According to r2SCAN+rVV10, Cl3 Cs3 I4 Pb2 (space group Imm2) has a cell volume V of 1077 Å³ and a number of formula units Z of 2. According to r2SCAN+rVV10, F5 Ho1 K2 (space group Pnma) has a cell volume V (Z = 4) of 492.2 Å³ and a volume per atom of 15.38 Å³.